When the Ba-Rh-Cu compound Ba<sub>4</sub>Rh<sub>3</sub>Cu in Pmm2 is calculated with r2SCAN, the magnetic moment per formula unit is 0.45 μB. When LaRhB in Pmma is calculated with r2SCAN, the net magnetic moment is 0.00 μB per formula unit. When the platinum titanium germanide Pt<sub>2</sub>TiGe in P6<sub>3</sub>/mmc is calculated with r2SCAN, the total spin moment is 0.00 μB/formula unit. We ran r2SCAN on LaAgSi2 in Cmcm and found that its total magnetic moment per formula unit is 0.00 μB. When 3R-silver indium oxide is calculated with HSE06, the total magnetic moment is 0.00 μB per formula unit. When Ni3Sn-type lanthanum trialuminide in P6<sub>3</sub>/mmc is calculated with r2SCAN, the magnetic moment is 0.00 μB per formula unit. We ran r2SCAN on Cs3MgCl5 in I4/mcm and found that its magnetic moment is 0.00 μB per formula unit. We ran r²SCAN+rVV10 on the silver aluminum tin sulfide AgAlSnS<sub>4</sub> in I-4 and found that its net moment per formula unit is 0.00 μB. We ran HSE12 on Co<sub>3</sub>SiAl<sub>2</sub> in P4/mmm and found that its net moment per formula unit is 2.19 μB. When the potassium barium oxide K<sub>2</sub>Ba<sub>2</sub>O<sub>3</sub> in R-3m is calculated with r2SCAN, the net moment per formula unit is 0.00 μB. We ran r2SCAN on the Fe-Ni-Al compound FeNi<sub>3</sub>Al<sub>2</sub> in P-3m1 and found that its net moment per formula unit is 0.00 μB. When the Li-Sc-Zr-Tc compound LiSc<sub>3</sub>Zr<sub>4</sub>Tc<sub>16</sub> in P3m1 is calculated with r2SCAN, the net magnetic moment is 0.00 μB per formula unit. We ran r²SCAN+U on the iron platinum oxide FePtO<sub>2</sub> in R-3m and found that its total magnetic moment per formula unit is 0.00 μ_B. We ran r2SCAN on Ba6Lu2Al4O15 in P2/c and found that its total magnetic moment per formula unit is 0.00 μ_B. When La<sub>2</sub>Si<sub>3</sub>O<sub>9</sub> in P6<sub>3</sub>/m is calculated with r²SCAN+rVV10, the net moment per formula unit is 0.00 μB. We ran r2SCAN on RbGe<sub>3</sub>As<sub>3</sub> in Pnma and found that its net magnetic moment is 0.00 μB/formula unit.